First-principles data

When AgCd2AsI2 [I-4m2] (temperature: 600) is calculated with PET-MAD, anharmonic (SCPH), on a structure that the potential relaxed and DFT didn't, the vibrational free energy at 600 K by SCPH in a learned potential is -263.3 meV per atom, the vibrational entropy at 600 K by SCPH in a learned potential is 403.8 J/(mol K), the temperature from which it is stable by SCPH in a learned potential is 0.0 K and the anharmonicity σ, without zero-point motion, at 600 K by SCPH in a learned potential is 0.47.
When KNbWO₆ [F4̄3m, No. 216] (temperature: 600) is calculated with PET-MAD, anharmonic (SCPH), on a structure that the potential relaxed and DFT didn't, the vibrational free energy at 600 K by SCPH in a learned potential is -57.5 meV per atom, the vibrational entropy at 600 K by SCPH in a learned potential is 308.7 J/(mol K) and the anharmonicity σ, without zero-point motion, at 600 K by SCPH in a learned potential is 0.63.